Computed values

## ScIr3 in I4/mmm
DFT-r2SCAN results
average QTAIM atomic volume of Sc: 8.7 Å³
average QTAIM atomic volume of Ir: 17.2 Å³

## C28H28CoN2O6 in P-1
r²SCAN+rVV10 results
average QTAIM atomic volume of N: 11.3 Å³
average QTAIM atomic volume of H: 6.1 Å³
average QTAIM atomic volume of Co: 8.8 Å³
average QTAIM atomic volume of C: 9.8 Å³
average QTAIM atomic volume of O: 14.9 Å³

## ordered Zr2.5Ti0.5Zn2 in P4/mmm
DFT-r2SCAN results
average QTAIM atomic volume of Zr: 18.2 Å³
average QTAIM atomic volume of Ti: 16.9 Å³
average QTAIM atomic volume of Zn: 20.2 Å³

## Ga23O27N5 in P1
DFT-r2SCAN results
average QTAIM atomic volume of Ga: 7.7 Å³
average QTAIM atomic volume of O: 12.1 Å³
average QTAIM atomic volume of N: 12.4 Å³

## TiNb3Ir4 in P4/mmm
DFT-r2SCAN results
average QTAIM atomic volume of Ti: 8.3 Å³
average QTAIM atomic volume of Nb: 12.9 Å³
average QTAIM atomic volume of Ir: 19.4 Å³

## Pd2ZnSi2 in C2/m
DFT-r2SCAN results
average QTAIM atomic volume of Pd: 18.6 Å³
average QTAIM atomic volume of Zn: 14.1 Å³
average QTAIM atomic volume of Si: 14.4 Å³

## YPt6Sb in P4/mmm
DFT-r2SCAN results
average QTAIM atomic volume of Y: 12.1 Å³
average QTAIM atomic volume of Pt: 18.0 Å³
average QTAIM atomic volume of Sb: 15.1 Å³

## ScNi2P2 in P4/nmm
DFT-r2SCAN results
average QTAIM atomic volume of Sc: 10.8 Å³
average QTAIM atomic volume of Ni: 11.7 Å³
average QTAIM atomic volume of P: 16.0 Å³

## Y2Pd4InGe3 in P-4m2
DFT-r2SCAN results
average QTAIM atomic volume of Y: 16.3 Å³
average QTAIM atomic volume of Pd: 20.9 Å³
average QTAIM atomic volume of In: 18.8 Å³
average QTAIM atomic volume of Ge: 18.3 Å³

## Sr3YS4 in Cmmm
r²SCAN+rVV10 results
average QTAIM atomic volume of Sr: 18.5 Å³
average QTAIM atomic volume of Y: 15.9 Å³
average QTAIM atomic volume of S: 32.5 Å³

## K4ZnF6 in R-3c
DFT-r2SCAN results
average QTAIM atomic volume of K: 19.1 Å³
average QTAIM atomic volume of Zn: 8.5 Å³
average QTAIM atomic volume of F: 15.7 Å³

## mercuric tellurite in P-1
DFT-r2SCAN results
average QTAIM atomic volume of Hg: 19.5 Å³
average QTAIM atomic volume of Te: 18.2 Å³
average QTAIM atomic volume of O: 13.9 Å³

## C15H13BrN2O in P21
r²SCAN+rVV10 results
average QTAIM atomic volume of C: 10.1 Å³
average QTAIM atomic volume of H: 6.1 Å³
average QTAIM atomic volume of O: 16.4 Å³
average QTAIM atomic volume of N: 15.3 Å³
average QTAIM atomic volume of Br: 39.0 Å³

## LaYPtAg in F-43m
DFT-r2SCAN results
average QTAIM atomic volume of La: 21.6 Å³
average QTAIM atomic volume of Y: 16.5 Å³
average QTAIM atomic volume of Pt: 32.1 Å³
average QTAIM atomic volume of Ag: 26.2 Å³

## NbZnAl2 in P4/mmm
DFT-r2SCAN results
average QTAIM atomic volume of Nb: 19.1 Å³
average QTAIM atomic volume of Zn: 16.4 Å³
average QTAIM atomic volume of Al: 12.8 Å³

## Sc2Ru3Sn in P-3m1
DFT-r2SCAN results
average QTAIM atomic volume of Sc: 9.8 Å³
average QTAIM atomic volume of Ru: 20.3 Å³
average QTAIM atomic volume of Sn: 17.0 Å³

## YHf2Ru3 in P4/mmm
DFT-r2SCAN results
average QTAIM atomic volume of Y: 14.1 Å³
average QTAIM atomic volume of Hf: 13.0 Å³
average QTAIM atomic volume of Ru: 22.1 Å³

## WNi8Pt3 in Pm
DFT-r2SCAN results
average QTAIM atomic volume of W: 13.1 Å³
average QTAIM atomic volume of Ni: 10.8 Å³
average QTAIM atomic volume of Pt: 16.3 Å³

## La4Ir2Sb in Cmcm
DFT-r2SCAN results
average QTAIM atomic volume of La: 25.3 Å³
average QTAIM atomic volume of Ir: 33.9 Å³
average QTAIM atomic volume of Sb: 44.9 Å³

## Ag7Zn3 in C2/m
DFT-r2SCAN results
average QTAIM atomic volume of Ag: 17.4 Å³
average QTAIM atomic volume of Zn: 13.7 Å³

## Ba8Rh3Pd in R-3m
r²SCAN+rVV10 results
average QTAIM atomic volume of Ba: 41.7 Å³
average QTAIM atomic volume of Rh: 40.7 Å³
average QTAIM atomic volume of Pd: 41.9 Å³

## Pu4PI5 in C2/m
r²SCAN+U results
average QTAIM atomic volume of Pu: 24.9 Å³
average QTAIM atomic volume of P: 30.6 Å³
average QTAIM atomic volume of I: 46.9 Å³

## Ti2NbAlC in P4/mmm
DFT-r2SCAN results
average QTAIM atomic volume of Ti: 11.2 Å³
average QTAIM atomic volume of Nb: 17.8 Å³
average QTAIM atomic volume of Al: 21.4 Å³
average QTAIM atomic volume of C: 12.7 Å³

## LuB2C2 in P4/mbm
DFT-r2SCAN results
average QTAIM atomic volume of Lu: 12.7 Å³
average QTAIM atomic volume of B: 3.5 Å³
average QTAIM atomic volume of C: 14.4 Å³

## HfAgGa in P-6m2
DFT-r2SCAN results
average QTAIM atomic volume of Hf: 15.6 Å³
average QTAIM atomic volume of Ag: 19.9 Å³
average QTAIM atomic volume of Ga: 17.9 Å³

## AgAsS2 in R-3
DFT-r2SCAN results
average QTAIM atomic volume of Ag: 19.9 Å³
average QTAIM atomic volume of As: 21.2 Å³
average QTAIM atomic volume of S: 23.6 Å³

## Rb2CdNiCl6 in R-3m
r²SCAN+U+rVV10 results
average QTAIM atomic volume of Rb: 28.1 Å³
average QTAIM atomic volume of Cd: 15.0 Å³
average QTAIM atomic volume of Ni: 10.1 Å³
average QTAIM atomic volume of Cl: 29.3 Å³

## ThRhP in P63/mmc
DFT-r2SCAN results
average QTAIM atomic volume of Th: 20.7 Å³
average QTAIM atomic volume of Rh: 19.4 Å³
average QTAIM atomic volume of P: 19.0 Å³

## La4RuAl in C2/c
DFT-r2SCAN results
average QTAIM atomic volume of La: 29.3 Å³
average QTAIM atomic volume of Ru: 26.3 Å³
average QTAIM atomic volume of Al: 38.2 Å³

## CaNi5P2 in Immm
DFT-r2SCAN results
average QTAIM atomic volume of Ca: 12.2 Å³
average QTAIM atomic volume of Ni: 12.2 Å³
average QTAIM atomic volume of P: 14.7 Å³

## ScHfZnAl in P4mm
DFT-r2SCAN results
average QTAIM atomic volume of Sc: 12.2 Å³
average QTAIM atomic volume of Hf: 17.8 Å³
average QTAIM atomic volume of Zn: 20.6 Å³
average QTAIM atomic volume of Al: 22.8 Å³

## C7H7BO3 in Cc
r²SCAN+rVV10 results
average QTAIM atomic volume of C: 10.4 Å³
average QTAIM atomic volume of H: 4.8 Å³
average QTAIM atomic volume of B: 2.0 Å³
average QTAIM atomic volume of O: 17.7 Å³